Simulation summary

r2SCAN meta-GGA predicts that Hf1 Rh2 Zn1 (P4/mmm) (remark: metallic, and in good metals electrons carry most of the heat) has a carrier thermal conductivity at 300 K according to the Wiedemann–Franz law of 58 W m⁻¹ K⁻¹, a B/G of 2.37, a speed of sound (longitudinal) of 5.00 km s⁻¹, a v_t of 2.60 km s⁻¹, an average sound speed v_avg of 2.91 km s⁻¹, a Debye temp. of 351 K and a minimum lattice thermal conductivity of 0.93 W m⁻¹ K⁻¹. r2SCAN meta-GGA predicts that C1 In1 Ti1 V1 (P-3m1) (remark: metallic, and in good metals electrons carry most of the heat) has a carrier thermal conductivity at 300 K according to the Wiedemann–Franz law of 15 W m⁻¹ K⁻¹, a B/G of 1.35, a speed of sound (longitudinal) of 6.58 km s⁻¹, a v_t of 4.02 km s⁻¹, an average sound speed v_avg of 4.44 km s⁻¹, a Debye temp. of 546 K and a minimum lattice thermal conductivity of 1.4 W m⁻¹ K⁻¹.